First-principles data

## CsHg₃Cl₅ in Cmcm, no. 63
r2SCAN+rVV10 results
ρ_calc: 5.78 g/cc
E_coh per atom: 2.18 eV/atom

## AlPBr₄Cl₄ in P4̄3m, no. 215
r2SCAN+D4 results
ρ_calc: 2.45 g/cc
energy relative to the most stable decomposition products: 44 meV/atom